## monoclinic Ag2SiS3 (space group P2_1/c, #14)
DFT-LDA results
remark: doubtful: it includes the strain energy of another functional's geometry
enthalpy of formation: -0.43 eV atom⁻¹

## orthorhombic Ag5Pd5Sn2 (space group Pmmm, #47)
DFT (r2SCAN) results
mean density of states in a window of roughly ±0.4 eV centred on EF: 0.327 states/eV per atom

## VCrPt6 (space group P-6m2)
DFT (r2SCAN) results
distance between nearest platinum atoms: 2.72 Å
dNN(Cr–Pt): 2.75 Å
dNN(V–Pt): 2.75 Å

## orthorhombic LaYCo (space group Immm, #71), ε_[100] = +1.6%, uniaxial
DFT (r2SCAN) results
longest center-to-vertex distance in the La coordination polyhedron: 2.627 Å
mean transverse normal strain: -0.413 %

## rhombohedral GeP3 (space group R-3m, #166)
DFT (r2SCAN) results
reflectance at 450 nm: 45 %
reflectance at 550 nm: 40 %
reflectance at 633 nm: 36 %
reflectance at 650 nm: 36 %

## orthorhombic Rb2PbF4 (space group Pbam, #55)
hybrid DFT (HSE06) results
theoretical Eg (direct): 5.67 eV
theoretical energy gap including spin-orbit interaction: 4.68 eV
theoretical smallest direct gap including spin–orbit coupling (SOC): 5.38 eV

## BaSr2H3O3Br3 (space group R3)
DFT (r2SCAN) results
static relative permittivity: 8.1

## PbRu2S6 (space group P-31m), at 2 GPa
hybrid DFT (HSE06) results
V/N: 18.0 Å^3/atom

## rhombohedral K3In3SnS8 (space group R-3m, #166)
r2SCAN+rVV10 results
V/N: 24.9 Å^3/atom

## monoclinic SrFeNpO5 (space group C2/c, #15)
r2SCAN+U shifted to the HSE06 gap results
theoretical E_onset − Eg: 0.67 eV
direct optical absorption onset E_onset at 10 μm⁻¹: 3.38 eV
α_dir(589 nm): 6.5 per μm
ideal solar cell efficiency for a 0.5 μm thick absorber with direct absorption only: 12.5 %

## Hf2WPd (space group P4/mmm), +4.5% uniaxial strain along [110], other dimensions held
hybrid DFT (HSE06) results
wavenumber of the lowest-lying optical phonon at the Brillouin zone centre (negative if imaginary): 73.52 1/cm

## YNiSb (space group F-43m)
DFT-LDA results
theoretical energy gap: 0.31 eV

## β-MoB (space group Cmcm, #63), for T = 600 K
DFT (r2SCAN) results
remark: metallic, and in good metals electrons carry most of the heat; by r2SCAN, their part is 58 W/(m K) at 300 K; the lattice part leaves out scattering by electrons, so may be too high
phononic part of the thermal conductivity: 22 W/mK
lattice thermal conductivity κl in the absence of isotopic disorder: 33 W/mK
phonon thermal conductivity for a grain size of 100 nm: 15 W/mK
thermal diffusivity α (lattice only): 5.8 mm²/s
isochoric volumetric heat capacity: 3.69 MJ/(m³ K)
heat-capacity-weighted mean anharmonic linewidth relative to frequency (%): 0.91

## hexagonal Y6PdSi2 (space group P-62m, #189)
DFT (r2SCAN) results
saturation magnetic polarisation Js: 0.15 T
spin polarization of the density of states at the Fermi level: 79 %

## orthorhombic La2Sc3P4As (space group Imm2, #44), +2.4% (010) biaxial strain
DFT (r2SCAN) results
wavenumber of the lowest-lying optical phonon at the Brillouin zone centre (negative if imaginary): 42.17 1/cm

## C7H9N3S (space group P21/c)
r2SCAN+rVV10 results
m*_DOS (electrons): 3.5 m_0
Nc at 300 K: 1.7e+20 cm⁻³
energy difference between the first and second conduction bands: 0.00 eV
effective hole mass: 7.5 m_0
effective hole mass for density of states calculations: 9.1 m_0
VB effective density of states at 300 K: 6.9e+20 cm⁻³

## tetragonal Ba2CaMg3 (space group P4/mmm, #123)
DFT (r2SCAN) results
shear modulus of elasticity: 11.7 GPa
E-modulus: 29.2 GPa
transverse contraction ratio: 0.24
crystallographic density Dx: 2.81 g/cc
incompressibility K: 19.0 GPa
universal anisotropy: 2.2

## a-O0.6364La0.1818Si0.1818, substitutional Gd on the La site
hybrid DFT (HSE06) results
remark: this method missed its lab check; a learned potential made the glass; only 2 of 6 sites gave a value
standard deviation of the site distribution of vertical levels for the -1 to 0 transition, referenced to the valence band top: 0.65 eV

## monoclinic Ag2CrH2F8 (space group C2/m, #12)
r2SCAN+U results
magnetic moment on the silver atom: -0.25 μ_B
magnetic moment on the chromium atom: 2.22 μ_B

## monoclinic Co2Rh5Pt2 (space group C2/m, #12)
DFT (r2SCAN) results
D(EF): 1.01 per eV per atom

## bilayer with GaS on top of MgPSe3
r2SCAN+rVV10 with HSE06 band edges results
conduction band offset ΔEc (positive if lower in MgPSe3): 0.033 eV

## orthorhombic CaAu5Ga2 (space group Immm, #71)
DFT (r2SCAN) results
average net Bader charge per Ca atom: 1.50 e
average net Bader charge per Au atom: -0.55 e
average net Bader charge per Ga atom: 0.62 e

## Na2PtH4 (space group I4/mmm), holes
r2SCAN + spin-orbit coupling results
highest power factor normalised by the relaxation time at 300 K: 13 ×10¹⁰ W/(m K² s)
highest power factor normalised by the relaxation time at 600 K: 16 ×10¹⁰ W/(m K² s)
highest power factor normalised by the relaxation time at 900 K: 15 ×10¹⁰ W/(m K² s)

## monoclinic Mn3FeNb8O24 (space group P2, #3)
r2SCAN+U results
total magnetic moment per atom: 0.03 Bohr magnetons per atom